Computed values

PET-OMat-S (machine-learned potential) gives Sc2InN3 (space group P-3m1, no. 164) a unit cell volume (Z = 1) of 72.14 Å³.
DFT (r2SCAN) predicts that LaAs2P (space group Pm, no. 6) has a unit cell volume (4 atoms) of 95.09 Å³ and a volume per atom of 23.77 Å³.
DFT (r2SCAN) gives HfNbCAs (space group P-3m1) a conventional cell volume (Z = 2) of 120.1 Å³.
PET-MAD-S 1.6 (machine-learned potential) predicts that TiTaNb5N7 (space group I4mm, no. 107) has a conventional cell volume (28 atoms) of 296.4 Å³.